crystal, symmetry, theory, result
Ba2TlSbO6, R-3, DFT (LDA), "volume of the unit cell (hexagonal axes, 30 atoms) 441.2 Å³"
2H-gold, -, PET-OMat-S (machine-learned potential), unit cell volume (2 atoms) 35.95 Å³
IrPt3Cu2In2, Fmmm, DFT (r2SCAN), unit cell volume 489.3 Å³; number of formula units Z 4
Au2TiAl, P4/mmm, DFT-PBEsol, volume of the unit cell 64.60 Å³; number of formula units Z 1
LuCuSn, P63mc, BEEF-vdW, unit-cell volume (6 atoms) 127.1 Å³
indium bismuthide (InBi), P-6m2, r²SCAN+rVV10, conventional cell volume 178.3 Å³; number of atoms in the cell 6
Mo2CoNi2Si4, P3m1, PET-OMat-S (machine-learned potential), cell volume V (Z = 1) 126.7 Å³; volume per atom 14.08 Å³
SnTe2, P-3m1, vdW-DF3-opt2, volume of the unit cell 93.36 Å³; number of formula units Z 1